DFT results

Calculations on Y2Ag2Se3S [Cm] with r2SCAN yield a theoretical band gap of 1.34 eV.

With HSE06, we obtain for monoclinic Cd2Na3S6Sb [C2/m, #12] a theoretical band gap of 1.65 eV.